Computed values

Compound	Space group	Case	Theory	Tensile surface stress averaged over directions [N/m]
InAlBi2	I-42d	(101) surface plane, top layer a half-occupied layer of Bi, then In	r²SCAN+rVV10	1.0